| crystal | space group | case | functional | result | expt. |
|---|---|---|---|---|---|
| W$_3$MoSe$_8$ | P$\bar{6}$m2, No. 187 | W 4f core electrons, reference: tungsten, in space group 229 | r2SCAN meta-GGA | binding energy from the valence band top 31.84 eV; binding energy shift 0.44 eV; initial state part of the shift 0.33 eV; screening part of the shift 0.11 eV | - |
| K$_2$Y$_4$Cu$_4$Se$_9$ | C2/m, No. 12 | (20$\bar{1}$)-oriented surface, terminated by K over a half layer of Se, Se, Cu and YCu | r2SCAN meta-GGA | surface energy 0.42 J/m2 | - |
| Nb3S5 | P1 | - | r2SCAN meta-GGA | shear modulus 62.7 GPa; Young's modulus 153 GPa; Poisson ratio 0.22; density 4.95 g/cm³; hydrostatic bulk modulus 86.3 GPa; universal anisotropy index 0.29 | - |
| CoSiN$_2$ | P6$_3$/mmc, No. 194 | lattice parameters set to CoCN$_2$ values | HSE06 hybrid DFT | density of states within about 0.2 eV of the Fermi level 0.413 states/eV per atom | - |
| LiC$_2$O$_2$ | C2/m, No. 12 | - | r2SCAN meta-GGA | volume 11.0 Å³/atom | - |
| Fm-3m Ir(100) on Pm-3m ZrIr3(100), fit 2 | - | - | r²SCAN+rVV10 | work of separation 7.11 J/m²; shortest distance across 2.80 Å; contact potential 0.916 eV | - |
| NpOAt | P4/nmm, No. 129 | - | r²SCAN+rVV10 | field gradient Vzz (O) -0.60 ×10²¹ V/m²; field gradient's asymmetry (O) 0.84; quadrupole coupling size (O) 0.372 MHz; highest NQR line (O) 0.101 MHz; field gradient Vzz (At) 1.84 ×10²¹ V/m²; field gradient's asymmetry (At) 0.47 | - |
| La$_2$NiPd$_3$Sn$_4$ | P$\bar{4}$m2, No. 115 | - | r2SCAN meta-GGA | permittivity at 633 nm (ε1) -4.8; permittivity at 633 nm (ε2) 13 | - |
| In$_3$Pt$_2$ | C2/m, No. 12 | - | DFT (PBEsol) | volume 19.8 Å³/atom | - |
| K$_4$IrAgSn$_9$ | Fmm2, No. 42 | - | Slack's formula on r²SCAN+rVV10's elastic constants | lattice thermal conductivity at 300 K by Slack's formula 0.1 W/(m K) | - |
| Sc$_2$BiS | R$\bar{3}$m, No. 166 | Cl$_{S}$ center, on 1 of 7 sublattice sites | r2SCAN meta-GGA | density of states within about 0.4 eV of the Fermi level 0.469 states/eV per atom | - |
| Cs$_2$ZnV$_3$F$_{12}$ | R$\bar{3}$m, No. 166 | - | r²SCAN+U | magnetic moment 0.39 μB/atom | - |
| orthorhombic perovskite TbRhO$_3$ | - | - | r2SCAN meta-GGA | rms displacement at 298 K (O, a) 0.073 Å; rms displacement at 298 K (O, b) 0.083 Å; rms displacement at 298 K (O, c) 0.076 Å | - |
| K$_2$S$_2$O$_5$ | P2$_1$/m, No. 11 | - | r2SCAN meta-GGA | energy above hull 104 meV/atom; cohesive energy 4.12 eV/atom; density 2.34 g/cm³ | density 2.3 g/cm³ (298 K) |
| Cs$_2$TlYCl$_6$ | P2$_1$/c, No. 14 | - | r²SCAN with spin–orbit coupling | valence spin splitting 0.00 meV; valence spin splitting coefficient α 0.00 eV Å; conduction spin splitting 0.00 meV; conduction spin splitting coefficient α 0.00 eV Å | - |
| TiMn$_2$C | P4/nmm, No. 129 | - | r2SCAN meta-GGA | resistivity times mean free path along worst axis 243 ×10⁻¹⁶ Ω m²; spin polarisation of current 9 % | - |
| TaNbSi$_2$As$_2$ | P4mm, No. 99 | - | r2SCAN meta-GGA | nearest neighbours (Si–Si) 2.48 Å; nearest neighbours (Ta–Si) 2.66 Å; nearest neighbours (Nb–Si) 2.67 Å; nearest neighbours (Nb–As) 2.69 Å; nearest neighbours (Ta–As) 2.69 Å | - |
| Zr$_3$Cr$_8$Al | P1, No. 1 | - | r2SCAN meta-GGA | states at the Fermi level per eV per atom of its element (Zr 4d) 0.77; states at the Fermi level per eV per atom of its element (Cr 3d) 0.56; states at the Fermi level per eV per atom of its element (Al 3p) 0.27 | - |
| Li$_2$NaTa$_3$O$_9$ | P$\bar{3}$m1, No. 164 | - | MACE-MPA-0 (machine-learned potential) | volume 12.6 Å³/atom | - |
| CuCoO$_2$ | R$\bar{3}$m, No. 166 | - | r²SCAN+U | density 6.51 g/cm³; energy above competing phases -16 meV/atom | - |
| Ba$_3$Si$_{23}$ | Pm$\bar{3}$n, No. 223 | - | r2SCAN meta-GGA | plasma frequency 1.50 eV; rms Fermi velocity 1.98 ×10⁵ m/s; resistivity times mean free path 47.3 ×10⁻¹⁶ Ω m² | - |
| SiSn | Pnnm, No. 58 | (001)-oriented surface, H-capped slab of thickness 10.6 Å | r2SCAN meta-GGA | computed band gap 1.41 eV | - |
| CsBeF$_3$ | Pnma, No. 62 | - | r2SCAN meta-GGA | computed band gap 7.66 eV | - |
| Hf$_2$GaC | P6$_3$/mmc, No. 194 | - | r2SCAN meta-GGA | formation energy -0.85 eV/atom | - |